First-principles data

InVO5P (P-1, triclinic) was studied in r2SCAN+U (remark: without LO-TO splitting), where its highest phonon wavenumber at q = 0 (without LO–TO splitting) equals 1050 cm-1.